DFT results

r²SCAN+rVV10 with HSE06 band edges predicts that P-421m AgYTe2(001) on P-1 HfZrO4(001) [baddeleyite (001)] has a VBO (AgYTe<sub>2</sub> − HfZrO<sub>4</sub>) of 2.85 eV and a CBO (AgYTe<sub>2</sub> − HfZrO<sub>4</sub>) of -1.08 eV.
HSE06 gives AcCd<sub>2</sub>BiO<sub>6</sub> (R3, no. 146) an electron effective mass m* of 0.29 m₀.
r²SCAN+rVV10 gives BaAu<sub>2</sub>S<sub>2</sub> (I4<sub>1</sub>/amd, no. 141) an elastic compliance sum S<sub>11</sub> + S<sub>12</sub> at 0 K of 15.4 1/TPa, a 0 K compliance matrix element S<sub>13</sub> of -4.46 1/TPa and a 0 K compliance matrix element S<sub>33</sub> of 12.0 1/TPa.
r²SCAN gives SrAg<sub>2</sub>Ta<sub>2</sub>O<sub>7</sub> (Immm, no. 71) a n(Ag 4d) per atom summed over filled states of 9.9, an Ag 4d-band center vs. VBM (occupied states) of -1.96 eV, a n(Ta 5d) per atom summed over filled states of 2.3, a Ta 5d-band center vs. VBM (occupied states) of -4.11 eV, a n(O 2p) per atom summed over filled states of 5.0 and an O 2p-band center vs. VBM (occupied states) of -2.73 eV.
rev-vdW-DF2 gives PdO<sub>2</sub> (P-3m1, no. 164) an average volume per atom of 11.4 Å3/atom.
HSE06 predicts that LiAg<sub>3</sub> (Pm-3m, no. 221) has a lowest optical-branch frequency at the BZ center (negative for an imaginary mode) of 102.2 cm⁻¹.
r²SCAN predicts that FeCo2 (P-3m1) has a n(Fe 3d) per atom summed over filled states of 6.7, a centroid of the occupied Fe 3d PDOS (E<sub>F</sub> = 0) of -3.35 eV, a n(Co 3d) per atom summed over filled states of 7.7 and a centroid of the occupied Co 3d PDOS (E<sub>F</sub> = 0) of -3.13 eV.
r²SCAN gives NiAlSi (F-43m, no. 216) a compression modulus of 154 GPa.
r²SCAN gives UN2 (Fm-3m) an electron polaron coupling constant α of 0.592, an electron polaron binding energy E<sub>p</sub> of 43 meV, an electron polaron effective mass of 1.0 m₀, a Fröhlich coupling constant α for holes of 0.509, a binding energy of the hole polaron of 37 meV and a m<sub>pol</sub> (holes) of 1.1 m₀.
r²SCAN gives CoNi<sub>3</sub>Cu<sub>2</sub> (P-3m1, no. 164) a logarithmic volume derivative of the magnetic moment of 0.59 and a bulk modulus of 194 GPa.
GAM gives AgAuIn<sub>2</sub>S<sub>4</sub> (I-4, no. 82) a lowest optical-branch frequency at the BZ center (negative for an imaginary mode) of -36.51 cm⁻¹.
r²SCAN + SOC predicts that KSb<sub>4</sub>F<sub>13</sub> (I-4, no. 82) has a VB spin splitting of 0.00 meV and a conduction-band spin splitting Δ<sub>c</sub> of 0.00 meV.